| Crystal | Space group | Functional | Remark | Result |
|---|---|---|---|---|
| a-Zr₀.₇₄Co₀.₂₆ | - | r²SCAN | a learned potential made the glass | ρ 6.995 g/cm^3; mean coordination number 12.373; mean bond distance 3.038 Å; energy of formation from the elements -0.031 eV per atom |
| hexagonal Ti₂As | No. 189 | BEEF-vdW | - | atomic volume 16.1 A^3/atom |
| rock-salt LaSb | - | LDA | - | mass density 6.60 g/cm^3; ΔE vs. competing phases -178 meV atom⁻¹; density of states at the Fermi level 0.14 per eV per atom |
| Ta4WC4 | P4/nmm | r²SCAN | - | theoretical VBM–CBM gap 0.00 eV |
| cubic Ca₃Rh₄Ge₄ | No. 217 | r²SCAN | - | electric field gradient Vzz at Ge -12.3 ×10²¹ V/m²; EFG asymmetry parameter η at the Ge site 0.00; Ge quadrupolar coupling constant CQ (absolute value) 58.3 MHz; highest zero-field quadrupole resonance frequency of the Ge nuclei 9.72 MHz |
| GaAlS3 | P31c | r2SCAN+rVV10 | - | energy barrier for interlayer sliding 0.35 meV/Å^2 |
| CdZn4Se5 | I-4m2 | r²SCAN | - | λ (r2SCAN, 0.05 holes/atom) 0.123; logarithmic average frequency of the Eliashberg function α²F(ω) from r2SCAN with 0.05 doped holes per atom 11.4 meV; r2SCAN-based critical temperature for superconductivity in anisotropic theory under p-type doping of 0.05 holes per atom 0.0 K; SC transition temperature (r2SCAN, hole-doped, 0.05 h⁺/atom) 0.0 K |
| tetragonal TaIr₅Al₄ | No. 123 | r²SCAN | - | interband contribution to ε2 at 0.5 eV 33; interband contribution to ε2 at 0.75 eV 16; interband contribution to ε2 at 1 eV 11; interband contribution to ε2 at 1.25 eV 12; interband contribution to ε2 at 1.5 eV 17; interband contribution to ε2 at 2 eV 18 |
| langasite-type Ba₃Ga₂Ge₄O₁₄ | - | r²SCAN | - | elastic constant C11 175 GPa; elastic constant C12 78.9 GPa; elastic constant C13 78.2 GPa; elastic constant C33 177 GPa; elastic constant C44 62.3 GPa; elastic constant C14 -11.0 GPa |
| tetragonal VRh₂Pd | No. 123 | r²SCAN | - | plasma energy 4.87 eV; root mean square (RMS) electron velocity on the Fermi surface 3.64 ×10⁵ m/s; product of resistivity and mean free path 8.37 ×10⁻¹⁶ Ω m²; lowest plasma frequency ωp 4.74 eV; highest plasma frequency ωp in any direction 5.13 eV; ρλ along the most favorable axis 7.59 ×10⁻¹⁶ Ω m² |
| tetragonal Ni₅ZnAl₄ | No. 123 | r²SCAN | - | electric field gradient Vzz at Zn -0.29 ×10²¹ V/m²; EFG asymmetry parameter η at the Zn site 0.00; Zn quadrupolar coupling constant CQ (absolute value) 0.870 MHz; highest zero-field quadrupole resonance frequency of the Zn nuclei 0.261 MHz |
| rhombohedral CrSiSe₃ | No. 148 | r2SCAN+rVV10 | - | band gap pressure coefficient 0.3 meV/GPa; theoretical bandgap volume deformation potential αV -0.01 eV; theoretical rate of change of the minimum vertical gap with the natural logarithm of volume 0.22 eV; relative change in magnetic moment per unit volumetric strain, (dM/M)/(dV/V) 0.18; bulk modulus 28.9 GPa |
| monoclinic Rb₂Ag₃Cl₅ | No. 12 | r2SCAN+rVV10 shifted to the HSE06 gap | - | direct optical absorption onset E_onset at 1 μm⁻¹ 3.68 eV; theoretical blueshift of the absorption onset from the bandgap 0.34 eV; direct optical absorption onset E_onset at 10 μm⁻¹ 5.29 eV; absorption coefficient at 589 nm from direct transitions 0.00 per μm; photovoltaic efficiency limit of a 0.5 μm film from direct optical transitions 0.6 % |
| Ca3IrZn | P21/c | r²SCAN | - | average net Bader charge per Ca atom 1.24 e; average net Bader charge per Ir atom -2.59 e; average net Bader charge per Zn atom -1.13 e |
| Na6MnBr8 | Fm-3m | HSE06 | - | largest sphere-integrated Mn moment magnitude 4.59 μB |
| monoclinic Sc₆InP₂Se₃ | No. 12 | r²SCAN | - | interband contribution to ε2 at 0.5 eV 31; interband contribution to ε2 at 0.75 eV 20; interband contribution to ε2 at 1 eV 18; interband contribution to ε2 at 1.25 eV 16; interband contribution to ε2 at 1.5 eV 14; interband contribution to ε2 at 2 eV 9.7 |